{"formula": "CuAgO2", "sg": "C2/m, No. 12", "xc": "r2SCAN meta-GGA", "field gradient Vzz (O) [×10²¹ V/m²]": -7.73, "field gradient's asymmetry (O)": 0.11, "quadrupole coupling size (O) [MHz]": 4.79, "highest NQR line (O) [MHz]": 1.43}
{"formula": "zirconium oxide sulfide", "sg": "P213, No. 198", "xc": "r2SCAN meta-GGA", "field gradient Vzz (Zr) [×10²¹ V/m²]": 5.95, "field gradient's asymmetry (Zr)": 0.00, "quadrupole coupling size (Zr) [MHz]": 25.3, "highest NQR line (Zr) [MHz]": 7.60, "field gradient Vzz (O) [×10²¹ V/m²]": -2.51, "field gradient's asymmetry (O)": 0.00}
{"formula": "C17H15ClO2", "sg": "P21, No. 4", "xc": "r2SCAN+rVV10", "field gradient Vzz (Cl) [×10²¹ V/m²]": 34.4, "field gradient's asymmetry (Cl)": 0.13, "quadrupole coupling size (Cl) [MHz]": 68.0, "highest NQR line (Cl) [MHz]": 34.1}
{"formula": "gold monoselenide", "sg": "C2/c, No. 15", "xc": "r2SCAN meta-GGA", "field gradient Vzz (Se) [×10²¹ V/m²]": 13.0, "field gradient's asymmetry (Se)": 0.15}
{"formula": "ZrHf2U3N6", "sg": "C2/m, No. 12", "xc": "r2SCAN meta-GGA", "field gradient Vzz (Hf) [×10²¹ V/m²]": 0.17, "field gradient's asymmetry (Hf)": 0.37, "quadrupole coupling size (Hf) [MHz]": 13.8, "highest NQR line (Hf) [MHz]": 2.92, "field gradient Vzz (Zr) [×10²¹ V/m²]": 0.26, "field gradient's asymmetry (Zr)": 0.42}
{"formula": "Ga3Ir2RhZr3", "sg": "P-62m, No. 189", "xc": "r2SCAN meta-GGA", "field gradient Vzz (Zr) [×10²¹ V/m²]": 4.78, "field gradient's asymmetry (Zr)": 0.27, "quadrupole coupling size (Zr) [MHz]": 20.3, "highest NQR line (Zr) [MHz]": 6.02, "field gradient Vzz (Rh) [×10²¹ V/m²]": 9.86, "field gradient's asymmetry (Rh)": 0.00}
{"formula": "Zn2Ru", "sg": "I41/amd, No. 141", "xc": "r2SCAN meta-GGA", "field gradient Vzz (Ru) [×10²¹ V/m²]": 2.37, "field gradient's asymmetry (Ru)": 0.60, "quadrupole coupling size (Ru) [MHz]": 26.4, "highest NQR line (Ru) [MHz]": 7.45}
{"formula": "TaGaSr4O8", "sg": "Cmmm, No. 65", "xc": "r2SCAN meta-GGA", "field gradient Vzz (Ga) [×10²¹ V/m²]": -3.80, "field gradient's asymmetry (Ga)": 0.00, "quadrupole coupling size (Ga) [MHz]": 15.7, "highest NQR line (Ga) [MHz]": 7.85, "field gradient Vzz (Ta) [×10²¹ V/m²]": 9.07, "field gradient's asymmetry (Ta)": 0.14}
{"formula": "Zr4HfMg", "sg": "P21/m, No. 11", "xc": "r2SCAN meta-GGA", "field gradient Vzz (Mg) [×10²¹ V/m²]": 1.01, "field gradient's asymmetry (Mg)": 0.11, "quadrupole coupling size (Mg) [MHz]": 4.85, "highest NQR line (Mg) [MHz]": 1.45, "field gradient Vzz (Hf) [×10²¹ V/m²]": 8.67, "field gradient's asymmetry (Hf)": 0.80}
{"formula": "Na2Ni3F8", "sg": "C2/m", "xc": "r2SCAN+U", "field gradient Vzz (Na) [×10²¹ V/m²]": -0.49, "field gradient's asymmetry (Na)": 0.05, "quadrupole coupling size (Na) [MHz]": 1.24, "highest NQR line (Na) [MHz]": 0.618}
{"formula": "Pt3VCa2Si4", "sg": "P-4m2, No. 115", "xc": "r2SCAN meta-GGA", "field gradient Vzz (Ca) [×10²¹ V/m²]": 0.83, "field gradient's asymmetry (Ca)": 0.15, "quadrupole coupling size (Ca) [MHz]": 0.819, "highest NQR line (Ca) [MHz]": 0.175, "field gradient Vzz (V) [×10²¹ V/m²]": 1.53, "field gradient's asymmetry (V)": 0.00}
{"formula": "YbFrTe2", "sg": "R-3m, No. 166", "xc": "r2SCAN+rVV10", "field gradient Vzz (Fr) [×10²¹ V/m²]": -28.7, "field gradient's asymmetry (Fr)": 0.01}
{"formula": "Pt2Co2V", "sg": "Cmcm, No. 63", "xc": "r2SCAN meta-GGA", "field gradient Vzz (V) [×10²¹ V/m²]": 1.18, "quadrupole coupling size (V) [MHz]": 1.49, "highest NQR line (V) [MHz]": 0.313}
{"formula": "CsIO3", "sg": "R3m", "xc": "r2SCAN meta-GGA", "field gradient Vzz (Cs) [×10²¹ V/m²]": 1.10, "field gradient's asymmetry (Cs)": 0.00, "quadrupole coupling size (Cs) [MHz]": 0.091, "highest NQR line (Cs) [MHz]": 0.020, "field gradient Vzz (I) [×10²¹ V/m²]": -52.5, "field gradient's asymmetry (I)": 0.00}
{"formula": "NH4AgBr3", "sg": "P-4m2, No. 115", "xc": "r2SCAN meta-GGA", "field gradient Vzz (N) [×10²¹ V/m²]": 0.06, "field gradient's asymmetry (N)": 0.00, "quadrupole coupling size (N) [MHz]": 0.028, "highest NQR line (N) [MHz]": 0.021, "field gradient Vzz (H) [×10²¹ V/m²]": 3.04, "field gradient's asymmetry (H)": 0.00}
{"formula": "PuPb2SrO6", "sg": "C2/m, No. 12", "xc": "r2SCAN+U", "field gradient Vzz (Sr) [×10²¹ V/m²]": -10.0, "field gradient's asymmetry (Sr)": 0.49, "quadrupole coupling size (Sr) [MHz]": 73.9, "highest NQR line (Sr) [MHz]": 12.1, "field gradient Vzz (Pb) [×10²¹ V/m²]": -15.2, "field gradient's asymmetry (Pb)": 0.89}
{"formula": "Ga2V6P", "sg": "P-62m, No. 189", "xc": "r2SCAN meta-GGA", "field gradient Vzz (Ga) [×10²¹ V/m²]": 9.30, "field gradient's asymmetry (Ga)": 0.02, "quadrupole coupling size (Ga) [MHz]": 38.5, "highest NQR line (Ga) [MHz]": 19.2, "field gradient Vzz (P) [×10²¹ V/m²]": -0.89, "field gradient's asymmetry (P)": 0.17}
{"formula": "Ac5RbTe8", "sg": "I-4, No. 82", "xc": "r2SCAN+rVV10", "field gradient Vzz (Rb) [×10²¹ V/m²]": 1.44, "field gradient's asymmetry (Rb)": 0.00, "quadrupole coupling size (Rb) [MHz]": 4.66, "highest NQR line (Rb) [MHz]": 2.33}
{"formula": "Al2RbF7", "sg": "P2/m, No. 10", "xc": "r2SCAN meta-GGA", "field gradient Vzz (Rb) [×10²¹ V/m²]": -6.98, "field gradient's asymmetry (Rb)": 0.92, "quadrupole coupling size (Rb) [MHz]": 22.5, "highest NQR line (Rb) [MHz]": 12.8, "field gradient Vzz (Al) [×10²¹ V/m²]": -1.76, "field gradient's asymmetry (Al)": 0.17}
{"formula": "Sn4AlAg3Ca2", "sg": "P-4m2, No. 115", "xc": "r2SCAN meta-GGA", "field gradient Vzz (Ca) [×10²¹ V/m²]": 1.12, "field gradient's asymmetry (Ca)": 0.21, "quadrupole coupling size (Ca) [MHz]": 1.10, "highest NQR line (Ca) [MHz]": 0.235, "field gradient Vzz (Al) [×10²¹ V/m²]": -1.04, "field gradient's asymmetry (Al)": 0.00}
{"formula": "CuTb3GeSe7", "sg": "P63, No. 173", "xc": "r2SCAN meta-GGA", "field gradient Vzz (Cu) [×10²¹ V/m²]": 7.91, "field gradient's asymmetry (Cu)": 0.00, "quadrupole coupling size (Cu) [MHz]": 42.1, "highest NQR line (Cu) [MHz]": 21.0, "field gradient Vzz (Ge) [×10²¹ V/m²]": -1.39, "field gradient's asymmetry (Ge)": 0.00}
{"formula": "ZnNiCrO9P2", "sg": "Pnma, No. 62", "xc": "r2SCAN+U", "field gradient Vzz (Zn) [×10²¹ V/m²]": 2.97, "field gradient's asymmetry (Zn)": 0.58, "quadrupole coupling size (Zn) [MHz]": 8.77, "highest NQR line (Zn) [MHz]": 2.49, "field gradient Vzz (Ni) [×10²¹ V/m²]": 4.02, "field gradient's asymmetry (Ni)": 0.89}
{"formula": "Al2Cu2PdFeTi2", "sg": "P-4m2, No. 115", "xc": "r2SCAN meta-GGA", "field gradient Vzz (Pd) [×10²¹ V/m²]": -0.84, "field gradient's asymmetry (Pd)": 0.00, "quadrupole coupling size (Pd) [MHz]": 13.4, "highest NQR line (Pd) [MHz]": 4.03, "field gradient Vzz (Al) [×10²¹ V/m²]": -0.43, "field gradient's asymmetry (Al)": 0.32}
{"formula": "Sc5Sb2As2", "sg": "Cmce, No. 64", "xc": "r2SCAN meta-GGA", "field gradient Vzz (Sb) [×10²¹ V/m²]": -6.45, "field gradient's asymmetry (Sb)": 0.68, "quadrupole coupling size (Sb) [MHz]": 84.6, "highest NQR line (Sb) [MHz]": 23.6, "field gradient Vzz (As) [×10²¹ V/m²]": -1.15, "field gradient's asymmetry (As)": 0.47}
{"formula": "PtSe", "sg": "P42/mmc, No. 131", "xc": "r2SCAN meta-GGA", "field gradient Vzz (Se) [×10²¹ V/m²]": 6.35, "field gradient's asymmetry (Se)": 0.00}
{"formula": "GaNb4Se8", "sg": "F-43m", "xc": "r2SCAN meta-GGA", "field gradient Vzz (Ga) [×10²¹ V/m²]": 0.00, "field gradient Vzz (Nb) [×10²¹ V/m²]": 2.11, "field gradient's asymmetry (Nb)": 0.00, "quadrupole coupling size (Nb) [MHz]": 16.3, "highest NQR line (Nb) [MHz]": 2.72}
{"formula": "CaSr2Ba3O6", "sg": "C2/m, No. 12", "xc": "r2SCAN meta-GGA", "field gradient Vzz (Sr) [×10²¹ V/m²]": 4.35, "field gradient's asymmetry (Sr)": 0.02, "quadrupole coupling size (Sr) [MHz]": 32.1, "highest NQR line (Sr) [MHz]": 5.35, "field gradient Vzz (Ca) [×10²¹ V/m²]": 0.82, "field gradient's asymmetry (Ca)": 0.19}
{"formula": "Fe2GeI8", "sg": "C2/m, No. 12", "xc": "r2SCAN+U+rVV10", "field gradient Vzz (Fe) [×10²¹ V/m²]": -3.06, "field gradient's asymmetry (Fe)": 0.60, "field gradient Vzz (Ge) [×10²¹ V/m²]": 1.14, "field gradient's asymmetry (Ge)": 0.74, "quadrupole coupling size (Ge) [MHz]": 5.41, "highest NQR line (Ge) [MHz]": 0.861}
{"formula": "Rh3Sn", "sg": "I4/mmm", "xc": "r2SCAN meta-GGA", "field gradient Vzz (Sn) [×10²¹ V/m²]": -1.89, "field gradient's asymmetry (Sn)": 0.00}
{"formula": "zirconium silicon sulfide", "sg": "P4/nmm, No. 129", "xc": "r2SCAN meta-GGA", "field gradient Vzz (Zr) [×10²¹ V/m²]": 0.09, "field gradient's asymmetry (Zr)": 0.00, "quadrupole coupling size (Zr) [MHz]": 0.391, "highest NQR line (Zr) [MHz]": 0.117, "field gradient Vzz (Si) [×10²¹ V/m²]": -4.53, "field gradient's asymmetry (Si)": 0.00}
{"formula": "Bi3ZnBa", "sg": "Pmn21, No. 31", "xc": "r2SCAN+rVV10", "field gradient Vzz (Ba) [×10²¹ V/m²]": 5.37, "field gradient's asymmetry (Ba)": 0.34, "quadrupole coupling size (Ba) [MHz]": 30.6, "highest NQR line (Ba) [MHz]": 15.6, "field gradient Vzz (Zn) [×10²¹ V/m²]": -1.56, "field gradient's asymmetry (Zn)": 0.08}
{"formula": "TlCsO2", "sg": "R-3m, No. 166", "xc": "r2SCAN meta-GGA", "field gradient Vzz (Cs) [×10²¹ V/m²]": -22.2, "field gradient's asymmetry (Cs)": 0.00, "quadrupole coupling size (Cs) [MHz]": 1.85, "highest NQR line (Cs) [MHz]": 0.395, "field gradient Vzz (Tl) [×10²¹ V/m²]": 15.0, "field gradient's asymmetry (Tl)": 0.00}